Simulation summary

| formula | space group | functional | remark | highest-frequency Γ mode without LO–TO splitting [cm⁻¹] |
|---|---|---|---|---|
| Ba₃TiMoO₈ | R3m | r²SCAN | has imaginary modes; without LO-TO splitting | 931 |
| RaZnAsF | P4/nmm | r²SCAN | without LO-TO splitting | 268 |